Computed values

formula; space group; theory; remark; result
trigonal PbTlAuPd; P3m1, #156; PBEsol; -; unit-cell volume (4 atoms) 90.56 Å³
rhombohedral FeSiTe₃; R3̄, #148; r2SCAN+rVV10; -; volume of the unit cell (hexagonal axes, Z = 6) 835.5 Å³
monoclinic Re₃Mo₂O₂N₈H₅; Cm, #8; r2SCAN+rVV10; -; "volume of the conventional unit cell (40 atoms) 364.4 Å³; volume per atom 9.110 Å³"
monoclinic ZnVBr₄; C2/m, #12; rVV10; not the ground state; "unit cell volume 309.1 Å³; number of atoms in the cell 12"
rhombohedral CaSnB₂O₆; R3̄, #148; r2SCAN; -; "unit-cell volume (hexagonal axes) 330.6 Å³; number of formula units Z 3"
hexagonal Sc₄SbGaN₂; P6̄m2, #187; PBEsol; -; "conventional cell volume 127.2 Å³; number of atoms in the cell 8"
cubic YP₆; Pm3̄m, #221; SCAN; -; unit-cell volume (Z = 1) 179.5 Å³
cubic TaNa₃Se₄; I4̄3m, #217; HSEsol; -; volume of the unit cell (Z = 2) 403.4 Å³
orthorhombic Rh₂TiHfBa₂P₄; C222, #21; vdW-DF; -; "unit-cell volume 452.7 Å³; number of atoms in the cell 20"
monoclinic Ti₄STe₇; Pm, #6; rev-vdW-DF2; -; "cell volume V 312.1 Å³; number of formula units Z 1"
TbMn2Ir2B4; P42; PBE; -; "unit cell volume (18 atoms) 210.2 Å³; volume per atom 11.68 Å³"
tetragonal Mg₂KCsAs₂; P4mm, #99; vdW-DF2; -; "volume of the unit cell 189.5 Å³; number of formula units Z 1; volume per atom 31.59 Å³"
cubic SrBa₂SeO₆; Fm3̄m, #225; AM05; -; "unit cell volume 593.7 Å³; number of atoms in the cell 40; volume per atom 14.84 Å³"
stannite-type InZn₂CuS₄; -; PBEsol; -; "unit cell volume 319.4 Å³; number of atoms in the cell 16; volume per atom 19.96 Å³"
monoclinic C₅H₄BrClCuN; P2₁/c, #14; r2SCAN+rVV10; -; "unit cell volume 664.0 Å³; number of atoms in the cell 52"
trigonal Gd₃CNH₂; P3̄m1, #164; r2SCAN+rVV10; -; "unit cell volume 208.2 Å³; number of formula units Z 2; volume per atom 14.87 Å³"